DFT results

1. lead molybdenum selenide (PbMo<sub>6</sub>Se<sub>8</sub>) in R-3: r²SCAN elastic stiffness C15 -1.0 GPa
2. BaCl2·2H2O in P21/c: r²SCAN elastic stiffness C46 0.2 GPa
3. silver aluminium diselenide (AgAlSe<sub>2</sub>) in P4<sub>2</sub>/m: r²SCAN+rVV10 elastic stiffness C16 1.1 GPa
4. chromium cobalt phosphide (Cr<sub>2</sub>CoP<sub>3</sub>) in Pm: r²SCAN elastic stiffness C11 293 GPa, elastic stiffness C12 44.3 GPa, elastic stiffness C13 81.9 GPa, elastic stiffness C22 174 GPa, elastic stiffness C23 78.3 GPa, elastic stiffness C33 307 GPa
5. Sc2ZnGa2 in P4/mbm: r²SCAN elastic stiffness C11 144 GPa, elastic stiffness C12 53.3 GPa, elastic stiffness C13 60.1 GPa, elastic stiffness C33 154 GPa, elastic stiffness C44 78.7 GPa, elastic stiffness C66 59.8 GPa
6. gallium vanadium molybdenum oxide (Ga<sub>2</sub>VMoO<sub>6</sub>) in C2/c: r²SCAN+U elastic stiffness C11 248 GPa, elastic stiffness C12 187 GPa, elastic stiffness C13 98.2 GPa, elastic stiffness C22 263 GPa, elastic stiffness C23 89.0 GPa, elastic stiffness C33 178 GPa
7. barium tantalum selenide (BaTaSe<sub>3</sub>) in P6<sub>3</sub>/mmc: r²SCAN+rVV10 elastic stiffness C11 85.5 GPa, elastic stiffness C12 36.2 GPa, elastic stiffness C13 24.0 GPa, elastic stiffness C33 141 GPa, elastic stiffness C44 1.7 GPa
8. In5Sn2Bi5 in C2/m: r²SCAN+rVV10 elastic stiffness C11 49.9 GPa, elastic stiffness C12 44.6 GPa, elastic stiffness C13 42.4 GPa, elastic stiffness C22 63.2 GPa, elastic stiffness C23 36.9 GPa, elastic stiffness C33 58.7 GPa